First-principles data

HfRe2 (space group P63/mmc, No. 194) was studied in DFT-r2SCAN, where its energy of formation equals -0.44 eV/atom.
Conduction-band electrons in Ga7Te10 (space group R32, No. 155) was studied in DFT-HSE06, where its highest power factor over relaxation time (300 K) equals 15 ×10¹⁰ W/(m K² s), its highest power factor over relaxation time (600 K) equals 23 ×10¹⁰ W/(m K² s) and its highest power factor over relaxation time (900 K) equals 26 ×10¹⁰ W/(m K² s).